Task: estimate the r2SCAN+rVV10 result for K3Hg4F12 (space group Im-3).
Answer: unit-cell volume (38 atoms) 673.4 Å³

Q: What does r2SCANh give for Ga7InO12 (space group P-1)?
A: The cell volume is 433.2 Å³, the number of formula units Z is 2 and the volume per atom is 10.83 Å³.